{"compound": "BaSrAs", "space_group": "P21/m", "method": "r²SCAN+rVV10", "interlayer d-spacing of the bulk [Å]": 7.78, "distance of closest approach between atoms of different layers [Å]": 5.02}